Computed values

Task: estimate the r²SCAN+rVV10 result for α-Al (111) on top of monoclinic Ca3V2O8 (201).
Answer: shortest distance across the interface 1.86 Å and interface dipole Δ 0.689 eV

Q: What does r²SCAN give for Mg2(OH)3Cl [Pnma]?
A: The cell volume per atom is 10.9 Å^3/atom.

Q: What does r²SCAN give for Ag6ZnGa [P-6m2] (at p = 3 GPa) (remark: doubtful: the k-mesh, or the interpolation on it, may be too coarse)?
A: The DOS within ~0.2 eV of EF is 0.276 states/eV per atom.

Q: What does r²SCAN+U shifted to the HSE06 gap give for Co7Sb2O12 [C2]?
A: The computed absorption onset energy minus bandgap is 1.25 eV, the direct absorption onset at α = 10 μm⁻¹ is 4.31 eV, the direct absorption coefficient at 589 nm is 0.00 per μm and the ideal PCE at 0.5 μm absorber thickness (direct transitions only) is 2.7 %.

Q: What does r²SCAN+rVV10 with HSE06 band edges give for I41md NbAs(101) on Ia-3d Y3Al5O12(110) (remark: this method failed a lab check: a barrier's change between two metals on one substrate)?
A: The electron barrier height is 2.29 eV and the hole barrier height is 3.96 eV.

Q: What does r²SCAN give for Mn2FeAl [Pmmm]?
A: The N_3d(EF) of Mn in states/(eV·Mn atom) is 0.39, the N_3d(EF) of Fe in states/(eV·Fe atom) is 0.68 and the N_3p(EF) of Al in states/(eV·Al atom) is 0.28.

Task: estimate the r²SCAN result for CaNi4Cu8 [I4/mmm].
Answer: net magnetic moment μ 0.00 μB/atom

Q: What does HSE06 give for ilmenite-type ZnGeO3 [R-3]?
A: The high-frequency dielectric constant is 3.81, the index of refraction is 1.95, the optical birefringence is 0.045, the reflectance in the transparent region below the gap is 0.104 and the electronic polarizability volume is 5.69 Å³ per formula unit.

Q: What does r²SCAN give for HfIr5Al4 [P4/mmm]?
A: The modulus of rigidity is 130 GPa, the Young's modulus of elasticity is 332 GPa, the Poisson ratio is 0.28, the density is 14.6 g cm⁻³, the incompressibility K is 247 GPa and the A^U is 0.07.

Q: What does HSE06 give for Cd2OSe [I-42d] (at p = 4 GPa)?
A: The computed smallest direct gap is 0.943 eV.

Task: estimate the Hartree-Fock result for AgMnInS3 [P1].
Answer: computed band gap Eg 8.03 eV

Task: estimate the r²SCAN with hybrid band edges result for the a-La0.9Si0.1O1.13N0.28/GaN interface (remark: a learned potential made the glass).
Answer: valence-band offset ΔEv (hole barrier) -0.572 eV